compound; space group; functional; result
FeVTe4; C2/m; r2SCAN+rVV10; "magnitude of ms(Fe) with SOC 2.52 Bohr magnetons; magnitude of ms(V) with SOC 1.74 Bohr magnetons"
AuRu(SO₄)₂; P1̄; r2SCAN; magnitude of ms(Ru) with SOC 0.60 Bohr magnetons
HfVGe; I4/mmm; r2SCAN; magnitude of ms(V) with SOC 1.14 Bohr magnetons
Mn2Pd8Te; Immm; r2SCAN; magnitude of ms(Mn) with SOC 4.25 Bohr magnetons
Y₄GeBi₂; I4̄2d; r2SCAN+rVV10; "magnitude of ms(Y) with SOC 0.21 Bohr magnetons; spin contribution to the total magnetic moment with SOC 1.99 μB per formula unit"
Cs₃PbNp₃S₈; R3̄m; r2SCAN+rVV10; "magnitude of ms(Np) with SOC 3.04 Bohr magnetons; spin contribution to the total magnetic moment with SOC 9.59 μB per formula unit"
Ra₂LaAmO₆; I4/m; r2SCAN; magnitude of ms(Am) with SOC 3.81 Bohr magnetons
CaU(PO₄)₂; Pnma; r2SCAN+U; "magnitude of ms(U) with SOC 1.60 Bohr magnetons; spin contribution to the total magnetic moment with SOC 1.88 μB per formula unit"
TiTaSb; I4/mmm; r2SCAN; magnitude of ms(Ti) with SOC 0.56 Bohr magnetons
HfW₂Fe₉; R3̄m; r2SCAN; "magnitude of ms(Hf) with SOC 0.38 Bohr magnetons; spin contribution to the total magnetic moment with SOC 20.58 μB per formula unit"
PaCm2O6; Immm; r2SCAN; "Cm-site μ_spin magnitude (incl. SO coupling) 5.94 Bohr magnetons; spin contribution to the total magnetic moment with SOC 12.64 μB per formula unit"
Ta4MnGe; P4/mcc; r2SCAN; magnitude of ms(Mn) with SOC 1.96 Bohr magnetons